Calculated properties

r²SCAN+rVV10 predicts that La6Bi3TeSe2 in C2/m, #12 has a worst-axis ρ_0λ of 32.0 ×10⁻¹⁶ Ω m².

DFT (r2SCAN) gives Ti2MnRh2CuAl2 in P-4m2, #115 a worst-axis ρ_0λ of 22.2 ×10⁻¹⁶ Ω m².